Computed values

BeZr₂Co₅C₂ (P4/mbm) | PBE | unit cell volume: 217.0 Å³ | number of atoms in the cell: 20
Ti₄C₃N (Pm3̄m) | PBE | unit cell volume: 80.00 Å³ | number of formula units Z: 1 | volume per atom: 10.00 Å³
Ag₂IrGa (P4/nmm) | r2SCAN | unit cell volume (8 atoms): 127.6 Å³
dicobalt silicide (Pnma) | PBEsol | unit cell volume: 122.9 Å³ | number of atoms in the cell: 12
BaCaCd2Si2 (Pmm2) | PBE | unit cell volume: 167.1 Å³ | number of atoms in the cell: 6 | volume per atom: 27.85 Å³
orthorhombic lanthanum rhodate | RPBE | unit cell volume (20 atoms): 262.4 Å³ | volume per atom: 13.12 Å³
TaV₃Si₂C₂ (P3m1) | PBEsol | unit cell volume: 93.45 Å³ | number of formula units Z: 1
CsLiCl2 (P4/nmm) | LDA | unit cell volume (8 atoms): 206.3 Å³ | volume per atom: 25.79 Å³
TlBaTaS₄ (P2₁/m) | r²SCAN+rVV10 | unit cell volume: 413.7 Å³ | number of atoms in the cell: 14
BaV₂F₆ (P3̄1m) | WC (remark: not the ground state) | unit cell volume (9 atoms): 144.7 Å³ | volume per atom: 16.08 Å³
HfW₃S₄O₄ (Cmmm) | PBE | unit cell volume (Z = 2): 365.5 Å³
aluminum (P6/mmm) | PET-OMat-S (machine-learned potential) | unit cell volume (3 atoms): 51.21 Å³